Computed values

* NaO2V [C2/m]: r2SCAN+U shifted to the HSE06 gap refractive index in the long-wavelength limit 2.01, ε_inf 4.03, 589 nm refractive index 2.11, birefringence Δn at long wavelengths 0.364, birefringence at 589 nm 0.527, optical absorption edge at 1 μm⁻¹ (direct transitions only) 3.03 eV